Computed values

Ga2AlInSe2S2 (P3m1) (superlattice with a 2 + 2 repeat) was studied in MGGAC, where its theoretical electronic band gap equals 1.7 eV.
Y3Si5 deposited on Ge (001) was studied in r²SCAN, where its interface energy equals -0.0161 J m⁻².